DFT results

compound  symmetry  theory  result
EuY(BO3)2  R-3  DFT (r2SCAN)  minimum B–O interatomic distance 1.38 Å; minimum Y–O interatomic distance 2.28 Å; minimum Eu–O interatomic distance 2.35 Å
Zr4AuAlN2  P-6m2, #187  DFT (r2SCAN)  minimum Zr–N interatomic distance 2.26 Å; minimum Zr–Au interatomic distance 2.94 Å; minimum Zr–Al interatomic distance 2.98 Å
YbPb2P2  R-3m, #166  r2SCAN+rVV10  minimum Pb–P interatomic distance 2.77 Å; minimum Yb–P interatomic distance 2.85 Å
Tl9GdTe6  I4/m, #87  r2SCAN+rVV10  minimum Gd–Te interatomic distance 3.11 Å; minimum Tl–Te interatomic distance 3.20 Å
Sr3LaMn2W2O12  P1, #1  r2SCAN+U  minimum W–O interatomic distance 1.90 Å; minimum Mn–O interatomic distance 2.09 Å; minimum La–O interatomic distance 2.38 Å; minimum Sr–O interatomic distance 2.48 Å
TaNi4Rh  F-43m, #216  DFT (r2SCAN)  NN Ni–Ni separation 2.32 Å; minimum Ni–Rh interatomic distance 2.73 Å; minimum Ta–Ni interatomic distance 2.74 Å
LiPr(CO3)2  C2/c, #15  DFT (r2SCAN)  minimum C–O interatomic distance 1.27 Å; minimum Li–O interatomic distance 1.86 Å; minimum Pr–O interatomic distance 2.49 Å
NdScNpO6  P-31c, #163  DFT (r2SCAN)  minimum Np–O interatomic distance 2.06 Å; minimum Sc–O interatomic distance 2.11 Å; minimum Nd–O interatomic distance 2.42 Å